monoclinic RuIrSb₂ (space group No. 11), element: Sb
functional: a learned potential, harmonic, at constant volume, on a structure that the potential relaxed and DFT didn't
constant-volume heat capacity CV at 298 K (MLIP, harmonic approximation): 94.8 J/(mol K)

orthorhombic Nd(OH)₃·2H₂O (space group No. 62)
functional: a learned potential, harmonic, at constant volume, on a structure that the potential relaxed and DFT didn't
constant-volume heat capacity CV at 298 K (MLIP, harmonic approximation): 164 J/(mol K)

Zr3ICl2 (space group C2/m)
functional: PET-MAD, harmonic, at constant volume, on a structure that the potential relaxed and DFT didn't
constant-volume heat capacity CV at 298 K (MLIP, harmonic approximation): 141.0 J/(mol K)

orthorhombic BiIrWO₆ (space group No. 33)
functional: a learned potential, harmonic, at constant volume, on a structure that the potential relaxed and DFT didn't
constant-volume heat capacity CV at 298 K (MLIP, harmonic approximation): 170.1 J/(mol K)

orthorhombic K₃Be₂N₅ (space group No. 41)
functional: a learned potential, harmonic, at constant volume, on a structure that the potential relaxed and DFT didn't
constant-volume heat capacity CV at 298 K (MLIP, harmonic approximation): 176 J/(mol K)

orthorhombic Er₃Ni₂Al₂Si₂ (space group No. 38)
functional: a learned potential, harmonic, at constant volume, on a structure that the potential relaxed and DFT didn't
constant-volume heat capacity CV at 298 K (MLIP, harmonic approximation): 206.1 J/(mol K)

Ca4Ge3Si2O14 (space group P321)
functional: a learned potential, harmonic, at constant volume, on a structure that the potential relaxed and DFT didn't
constant-volume heat capacity CV at 298 K (MLIP, harmonic approximation): 402 J/(mol K)

RbAu3S2 (space group P-3m1), element: Rb
functional: a learned potential, harmonic, at constant volume, on a structure that the potential relaxed and DFT didn't
constant-volume heat capacity CV at 298 K (MLIP, harmonic approximation): 140.4 J/(mol K)